{"compound": "CoSrSbO5", "space_group": "C2/c, monoclinic", "method": "DFT-HSE06", "sizes of the largest moments within atomic spheres (Co) [μB]": 2.93, "sizes of the largest moments within atomic spheres (O) [μB]": 0.18}
{"compound": "Ca4PI5", "space_group": "C2/m, monoclinic", "method": "r2SCAN+rVV10", "electron mass (along a) [m_e]": 0.55, "electron mass (along b) [m_e]": 0.58, "electron mass (normal to the ab plane) [m_e]": 0.80}
{"compound": "Ca2ZnGa", "space_group": "Amm2", "method": "DFT-r2SCAN", "calculated band gap [eV]": 0.0}
{"compound": "Si2BAs", "space_group": "I-42d, tetragonal", "method": "DFT-r2SCAN", "elastic constant (C11) [GPa]": 213, "elastic constant (C12) [GPa]": 63.4, "elastic constant (C13) [GPa]": 64.9, "elastic constant (C33) [GPa]": 208, "elastic constant (C44) [GPa]": 114, "elastic constant (C66) [GPa]": 113}
{"compound": "Li3VO4", "space_group": "Pnma", "system": "at 300 K", "method": "DFT-r2SCAN", "median free path (heat carriers) [nm]": 55, "median speed (heat carriers) [km/s]": 3.4, "median lifetime (heat carriers) [ps]": 14}
{"compound": "ordered CdTe0.75Se0.25", "space_group": "P-43m, cubic", "system": "vacancy on the Te sublattice", "method": "DD-RSH-CAM", "remark": "further charges may be stable", "transition level above valence band (+2/0) [eV]": 1.19, "transition level below conduction band (+2/0) [eV]": 0.65}
{"compound": "K2PbC2O6", "space_group": "R-3m, rhombohedral", "method": "DFT-r2SCAN", "distance to the next valence band [eV]": 0.03}
{"compound": "WS2", "space_group": "P63/mmc", "method": "PBEsol, with the gap widened to HSE06's", "electronic permittivity with the gap widened to HSE06's": 10.8, "static permittivity with the gap widened to HSE06's": 10.9}
{"compound": "film of body-centered cubic W(110) on orthorhombic GeS(100), lattice match 2", "method": "r2SCAN+rVV10 with HSE06 band edges", "remark": "this method failed a lab check: a barrier's change between two metals on one substrate", "electron barrier [eV]": 0.587, "hole barrier [eV]": 1.10}
{"compound": "Sn2Cu4Y3Si2", "space_group": "Immm, orthorhombic", "method": "DFT-r2SCAN", "mean Bader basin volume (Y) [Å³]": 15.6, "mean Bader basin volume (Cu) [Å³]": 16.1, "mean Bader basin volume (Sn) [Å³]": 24.6, "mean Bader basin volume (Si) [Å³]": 22.2}
{"compound": "Ni4CoW", "space_group": "C2/m, monoclinic", "method": "DFT-r2SCAN", "magnetisation [T]": 0.53, "spin polarisation at Fermi level [%]": -50}
{"compound": "CaCu5-type lanthanum pentanickel", "system": "(10-11) face, a half layer of Ni termination above Ni and Ni", "experimental value": "LaNi5 (phase not stated): work function 3.47 eV (1200 to 1450 K, thermionic, at maximum emission current, thermionic emission)", "method": "DFT-r2SCAN", "work function [eV]": 4.2}
{"compound": "double perovskite ReBa2LiO6", "space_group": "Fm-3m, cubic", "system": "for T = 300 K", "method": "DFT-r2SCAN", "median free path (heat carriers) [nm]": 11, "median speed (heat carriers) [km/s]": 2.3, "median lifetime (heat carriers) [ps]": 5.0}
{"compound": "TaAlS4", "space_group": "P2/m, monoclinic", "system": "p-type conduction", "method": "HSE06 with spin–orbit coupling", "highest power factor over relaxation time (300 K) [×10¹⁰ W/(m K² s)]": 11, "highest power factor over relaxation time (600 K) [×10¹⁰ W/(m K² s)]": 38, "highest power factor over relaxation time (900 K) [×10¹⁰ W/(m K² s)]": 69}
{"compound": "TiGeSi", "space_group": "C2/c, monoclinic", "system": "3d5/2 core orbital of germanium", "method": "DFT-HSE06", "binding energy from the Fermi level [eV]": 28.64}
{"compound": "RuInBiO6", "space_group": "P-31c, trigonal", "method": "DFT-HSE06", "calculated band gap [eV]": 0.0}